Computed values

orthorhombic CaFe<sub>2</sub>Ga<sub>3</sub> (space group No. 63) / PBE / magnetic moment 0.00 μB/formula unit
Mg3TiO5 (space group P3) / r2SCAN / magnetic moment per formula unit 0.00 μB
tetragonal La<sub>3</sub>C<sub>2</sub>N<sub>2</sub> (space group No. 139) / r²SCAN+rVV10 / net magnetic moment 0.00 μB/formula unit
MnSiPO (space group Pmc21) / r2SCAN / total magnetic moment 0.00 μB per formula unit
tetragonal CsAgCl<sub>2</sub> (space group No. 127) / r²SCAN+rVV10 / total spin moment per formula unit 0.00 μB
hexagonal Hf<sub>3</sub>NiIr<sub>2</sub>Al<sub>3</sub> (space group No. 189) / r2SCAN / total spin moment per formula unit 0.00 μB
β-LuBO<sub>3</sub> / HSE06 / magnetic moment per formula unit 0.00 μB
fluorite-type LaH<sub>2</sub> (space group No. 225) / vdW-DF-cx / total spin moment 0.00 μB per formula unit
orthorhombic Cr<sub>3</sub>Ni<sub>2</sub>Rh<sub>3</sub> (space group No. 71) / r2SCAN / total magnetic moment per formula unit 0.00 μB
tetragonal Sc<sub>6</sub>O<sub>5</sub>N (space group No. 123) / r2SCAN / magnetic moment 0.00 μB/formula unit
monoclinic Mn<sub>3</sub>Am<sub>2</sub>Sb<sub>4</sub>S<sub>12</sub> (space group No. 12) / r2SCAN / total magnetic moment 0.00 μB per formula unit
orthorhombic Li<sub>2</sub>Mn<sub>2</sub>GeO<sub>5</sub> (space group No. 62) / r2SCAN / net moment 0.00 μB/formula unit
orthorhombic SrCa<sub>2</sub>Zr<sub>2</sub>O<sub>7</sub> (space group No. 36) / r2SCAN / total magnetic moment 0.00 μB per formula unit
hexagonal Co<sub>2</sub>BeZn (space group No. 187) / r2SCAN (remark: the magnetic order is undecided) / net magnetic moment 0.00 μB per formula unit
tetragonal ZrVRu<sub>2</sub> (space group No. 123) / HSE06 (remark: another spin order may be lower) / total spin moment 1.14 μB/formula unit
orthorhombic MnSnN<sub>2</sub> (space group No. 33) / r2SCAN / total spin moment 0.00 μB per formula unit
TlIn7S8 (space group R3m) / r²SCAN+rVV10 / net moment per formula unit 0.00 μB
VS2Cl2 (space group C2/m) / PBE / net magnetic moment 0.00 μB/formula unit
monoclinic K<sub>2</sub>PbUCl<sub>8</sub> (space group No. 10) / r²SCAN+U / total spin moment 2.00 μB/formula unit
monoclinic Li<sub>2</sub>Ba<sub>3</sub>(O<sub>2</sub>)<sub>4</sub> (space group No. 15) / HSE06 / total spin moment 0.00 μB per formula unit
D022 VPt<sub>3</sub> (space group No. 139) / LDA / magnetic moment 0.49 μB/formula unit
orthorhombic BaGd<sub>2</sub>ZnO<sub>5</sub> (space group No. 62) / PBE0 (remark: in its own antiferromagnetic order) / net magnetic moment 0.00 μB/formula unit
monoclinic NaVH<sub>4</sub> (space group No. 11) / r2SCAN (remark: the magnetic order is undecided) / total spin moment 2.00 μB per formula unit
SrSiO3 (space group P-1) / r2SCAN / total magnetic moment 0.00 μB/formula unit